Simulation summary

Q: What does r2SCAN+rVV10 give for Cl₄CsSb in C2/m?
A: The hole mass (along b) is 0.90 m_e and the hole mass (along a) is 17 m_e.